Ga2NbO5 in P-1, #2 / hybrid DFT (HSE06) (remark: the magnetic order is undecided) / total magnetization per formula unit 0.25 μ_B
KNaNdTaO5 in P4/nmm, #129 / r2SCANh (remark: 4f moments left out) / total magnetization per formula unit 0.00 μ_B
Ni2Pd3Cu in C2/m, #12 / DFT (r2SCAN) / magnetic moment 2.74 μB/formula unit
Ta2Cu in I4/mcm, #140 / r2SCAN+rVV10 / net moment per formula unit 0.00 μB
LiMg2Hf4B12H in R3m, #160 / DFT (r2SCAN) / magnetic moment 0.00 μB per formula unit
NbWC2 in P-6m2, #187 / DFT (PBE) / magnetic moment 0.00 μB per formula unit
V2Os7C in P-6m2, #187 / DFT (r2SCAN) (remark: the magnetic order is undecided) / total spin moment 0.00 μB per formula unit
TaIrCoNi in I-4m2, #119 / r2SCAN+rVV10 (remark: another spin order may be lower) / total magnetic moment per formula unit 1.69 μB
monoclinic LuOF / r2SCAN+rVV10 / total magnetic moment per formula unit 0.00 μB
NiSeO4 in Cmcm, #63 / r2SCAN+rVV10 / magnetic moment 0.00 μB/formula unit
LiFePuO6 in P42nm / r2SCAN+U / net magnetic moment 5.00 μB per formula unit
MgFeAs in Pnma, #62 / DFT (r2SCAN) / net moment per formula unit 0.00 μB
RbTl4F5 in I4/m, #87 / DFT (r2SCAN) / magnetic moment 0.00 μB per formula unit
ZnPt3O6 in Cmmm / hybrid DFT (HSE06) / magnetic moment 0.00 μB per formula unit
Sr3BeO4 in R-3c, #167 / DFT (r2SCAN) / total spin moment per formula unit 0.00 μB
MgMn3CrO8 in Cm / r2SCAN+U / total magnetic moment per formula unit 0.00 μB